DFT results

| formula | space group | theory | result | experimental value |
|---|---|---|---|---|
| PbSO3 | P21/m | HSE06 hybrid DFT | computed least direct gap 4.44 eV | - |
| SnLi₄S₃ | Pmmn | HSE06 hybrid DFT | computed least direct gap 1.78 eV | - |
| tungsten dinitride (WN₂) | Pmmn | HSE06 hybrid DFT | computed least direct gap 1.05 eV | - |
| Ra3(O2)F4 | P21/c | HSE06 hybrid DFT | computed least direct gap 4.98 eV | - |
| BiCd₂O₆As | Cmc2₁ | HSE06 hybrid DFT | computed least direct gap 3.75 eV | - |
| Na(HF)₂F·H₂O | P1̄ | HSE06 hybrid DFT | computed least direct gap 8.09 eV | - |
| AgLuF₄ | P3 | HSE06 hybrid DFT | computed least direct gap 4.56 eV; density 7.77 g/cm³; energy above competing phases 17 meV/atom | - |
| rhodium diarsenide (RhAs₂) | P2₁/c | HSE06 hybrid DFT | computed least direct gap 0.76 eV | optical gap = 1.15 eV (powder, 298 K, diffuse reflectance) |
| ThCeO₄ | P4/mmm | HSE06 hybrid DFT | computed least direct gap 3.40 eV | - |
| AlSr₂AsO₆ | Fm3̄m | HSE06 hybrid DFT | computed least direct gap 3.45 eV; density 5.81 g/cm³; energy above competing phases 140 meV/atom | - |
| SrCd2I6 | R-3m | HSE06+D3 | computed least direct gap 3.33 eV; density 5.40 g/cm³; energy above competing phases 33 meV/atom | - |
| BiLaO₂I₂ | P4mm | HSE06 hybrid DFT | computed least direct gap 2.75 eV | - |
| WHgF₆ | R3̄ | HSE06 hybrid DFT | computed least direct gap 1.65 eV | - |
| AuCuI₂ | Pccm | HSE06 hybrid DFT | computed least direct gap 1.91 eV | - |
| AlO(OH) | Pmn21 | HSE06 hybrid DFT | computed least direct gap 7.69 eV | - |
| ZrGaS₃ | P3m1 | HSE06 hybrid DFT | computed least direct gap 1.93 eV | - |